First-principles data

[r2SCAN+U+rVV10] CoV2Cl6 [Pnn2]: total magnetic moment per atom = 0.00 μ_B/atom